First-principles data

We ran r²SCAN on Na2La4Cd2O9 (R-3m) and found that its density is 6.02 g/cm³, its energy above competing phases is 83 meV/atom and its cohesive energy is 5.34 eV/atom.